First-principles data

r2SCAN+U, at the ground state's structure predicts that SrLa$_2$Sc$_2$Al$_2$SiO$_{12}$ (space group I4$_1$/acd, No. 142) has an estimated energy of the trivalent cerium 5d state below the bottom of the conduction band of 0.29 eV.

r2SCAN+rVV10 predicts that K2NpPuSe4 (space group P2/m) has a size of the spin moment per neptunium atom with spin-orbit interaction included of 3.58 μ_B, a size of the spin moment per plutonium atom with spin-orbit interaction included of 4.68 μ_B and a total spin magnetization with SOC of 8.73 μB per formula unit.

r2SCAN+rVV10 gives LaFeB (space group P4/nmm, No. 129) a C$_{abs}$/V of a small sphere in water (400–700 nm) of 17 μm²/μm³ and a C$_{abs}$/V of a small sphere in water (700–1350 nm) of 5.6 μm²/μm³.

PBEsol predicts that zinc replacing palladium ($\mathrm{Zn_{Pd}}$) in CaMgPd$_2$Si$_2$ (space group P-3m1, No. 164) (1 in 18) has a DOS within ~0.4 eV of E$_F$ of 0.418 states/eV per atom.